Calculated properties

When Ba2Cu2FeF12 (No. 2) is calculated with r2SCAN+U, the modulus of elasticity in shear is 28.7 GPa, the elastic modulus (E) is 75.0 GPa, the Poisson's ratio σ is 0.31, the D_calc is 5.04 g cm⁻³, the inverse volume compressibility is 64.1 GPa and the universal anisotropy factor AU is 0.45.

We ran DFT (r2SCAN) on Sc3SiS2 (No. 71) and found that its modulus of elasticity in shear is 66 GPa and its elastic modulus (E) is 160 GPa.

When C17H14CuN5S (No. 2) is calculated with r2SCAN+rVV10, the modulus of elasticity in shear is 5.2 GPa, the elastic modulus (E) is 14.0 GPa, the Poisson's ratio σ is 0.34, the D_calc is 1.62 g cm⁻³, the inverse volume compressibility is 12.7 GPa and the universal anisotropy factor AU is 3.9.

When CaRuPdGe2 (No. 119) is calculated with DFT (r2SCAN), the modulus of elasticity in shear is 60.3 GPa, the elastic modulus (E) is 153 GPa, the Poisson's ratio σ is 0.27, the D_calc is 7.18 g cm⁻³, the inverse volume compressibility is 108 GPa and the universal anisotropy factor AU is 0.19.

When Th2Te5 (No. 12) is calculated with r2SCAN+D4, the modulus of elasticity in shear is 20 GPa and the elastic modulus (E) is 50 GPa.

When ScZrN2 (No. 129) is calculated with DFT (r2SCAN), the modulus of elasticity in shear is 176 GPa and the elastic modulus (E) is 424 GPa.

We ran DFT (r2SCAN) on Np2PON (No. 156) and found that its modulus of elasticity in shear is 82.2 GPa, its elastic modulus (E) is 206 GPa, its Poisson's ratio σ is 0.25, its D_calc is 10.5 g cm⁻³, its inverse volume compressibility is 138 GPa and its universal anisotropy factor AU is 0.05.

When Ti6Bi2P (No. 189) is calculated with DFT (r2SCAN), the modulus of elasticity in shear is 50.4 GPa, the elastic modulus (E) is 132 GPa, the Poisson's ratio σ is 0.31, the D_calc is 7.46 g cm⁻³, the inverse volume compressibility is 115 GPa and the universal anisotropy factor AU is 0.30.

When Rh3In2S2 shandite is calculated with DFT (r2SCAN), the modulus of elasticity in shear is 56.2 GPa, the elastic modulus (E) is 144 GPa, the Poisson's ratio σ is 0.28, the D_calc is 8.03 g cm⁻³, the inverse volume compressibility is 111 GPa and the universal anisotropy factor AU is 0.27.

We ran DFT (r2SCAN) on La5AgAl4 (No. 123) and found that its modulus of elasticity in shear is 26.3 GPa, its elastic modulus (E) is 67.3 GPa, its Poisson's ratio σ is 0.28, its D_calc is 5.45 g cm⁻³, its inverse volume compressibility is 50.6 GPa and its universal anisotropy factor AU is 1.9.

When ScNi4Ga (No. 65) is calculated with DFT (r2SCAN), the modulus of elasticity in shear is 77.4 GPa, the elastic modulus (E) is 201 GPa, the Poisson's ratio σ is 0.30, the D_calc is 7.44 g cm⁻³, the inverse volume compressibility is 168 GPa and the universal anisotropy factor AU is 0.28.

We ran DFT (r2SCAN) on YIrPdGe2 (No. 119) and found that its modulus of elasticity in shear is 41.8 GPa, its elastic modulus (E) is 114 GPa, its Poisson's ratio σ is 0.36, its D_calc is 9.92 g cm⁻³, its inverse volume compressibility is 137 GPa and its universal anisotropy factor AU is 1.0.

When Ti5PtSb2 (No. 140) is calculated with DFT (r2SCAN), the modulus of elasticity in shear is 66.0 GPa, the elastic modulus (E) is 170 GPa, the Poisson's ratio σ is 0.29, the D_calc is 7.85 g cm⁻³, the inverse volume compressibility is 133 GPa and the universal anisotropy factor AU is 0.39.

We ran DFT (r2SCAN) on Mn4CoGaN2 (No. 187) and found that its modulus of elasticity in shear is 75.8 GPa, its elastic modulus (E) is 183 GPa, its Poisson's ratio σ is 0.21, its D_calc is 6.85 g cm⁻³, its inverse volume compressibility is 105 GPa and its universal anisotropy factor AU is 0.05.

We ran DFT (r2SCAN) on VCrAs4 (No. 8) and found that its modulus of elasticity in shear is 82.4 GPa, its elastic modulus (E) is 192 GPa, its Poisson's ratio σ is 0.16, its D_calc is 6.90 g cm⁻³, its inverse volume compressibility is 94.7 GPa and its universal anisotropy factor AU is 0.22.

We ran r2SCAN+U on Ba3VO4(PO4) (No. 160) and found that its modulus of elasticity in shear is 36 GPa and its elastic modulus (E) is 93 GPa.